First-principles data

| Crystal | Space group | Functional | Result | observed |
|---|---|---|---|---|
| cubic lithium zinc antimonide | F-43m | r2SCAN | ρ 5.27 g/cm^3; energy relative to competing phases -47 meV atom⁻¹; E_coh 2.31 eV atom⁻¹ | LiZnSb (GaGeLi type, P63mc): density = 5.222 g/cm³ |
| NaCaIBr2 | Cmcm | r2SCAN | ρ 3.59 g/cm^3; energy relative to competing phases 38 meV atom⁻¹; E_coh 3.36 eV atom⁻¹ | - |
| Fe2(NH3)2S3 | C2 | r2SCAN | ρ 2.07 g/cm^3; energy relative to competing phases 9 meV atom⁻¹; E_coh 3.64 eV atom⁻¹ | - |
| monoclinic CrNa₂SiSe₄ | Pc | PBE | ρ 3.34 g/cm^3; energy relative to competing phases 156 meV atom⁻¹; E_coh 3.30 eV atom⁻¹ | - |
| rhombohedral Mg₂Ba₂Sb₂Se | R-3m | PBE | ρ 4.50 g/cm^3; E_coh 3.27 eV atom⁻¹ | - |
| Cs2AgGeBr4Cl2 | P-3m1 | r2SCAN+rVV10 | ρ 4.49 g/cm^3; energy relative to competing phases 27 meV atom⁻¹; E_coh 3.03 eV atom⁻¹; D(E_F) 0.13 per eV per atom | - |
| orthorhombic K₆Po₂Te | Immm | r2SCAN+rVV10 | ρ 3.09 g/cm^3; energy relative to competing phases 4 meV atom⁻¹; E_coh 2.55 eV atom⁻¹ | - |
| hexagonal Ru₂CaBa₃O₉ | P6₃/mmc | r2SCAN | ρ 6.01 g/cm^3; energy relative to competing phases -74 meV atom⁻¹; E_coh 5.47 eV atom⁻¹ | - |
| monoclinic SbO₂H₅Cl₆ | C2/c | r2SCAN+D4 | ρ 2.53 g/cm^3; energy relative to competing phases -10 meV atom⁻¹ | - |
| monoclinic WCaN₃ | C2/m | r2SCAN | ρ 6.10 g/cm^3; E_coh 5.68 eV atom⁻¹ | - |
| KTaCl6 | R-3 | r2SCAN+rVV10 | ρ 3.16 g/cm^3; E_coh 3.98 eV atom⁻¹ | - |
| tetragonal Ni₄Nb₅P₄ | I4/m | PBE | ρ 7.78 g/cm^3; energy relative to competing phases -54 meV atom⁻¹; E_coh 6.10 eV atom⁻¹; D(E_F) 0.47 per eV per atom | - |